Calculated properties

## Au4NbMg3 in P4/mmm, #123
MACE-MPA-0 (machine-learned potential) results
unit cell volume: 142.4 Å³
number of formula units Z: 1

## AlScY2Ba4Se10 in Cm, #8
r²SCAN results
unit-cell volume: 1067 Å³
number of formula units Z: 2

## Mg3Mo2O10H2 in P21/c, #14
r²SCAN results
cell volume: 419.6 Å³
number of formula units Z: 2

## WMgCa2N4 in Pmn21, #31
GGA-PBEsol results
unit cell volume: 242.7 Å³
number of atoms in the cell: 16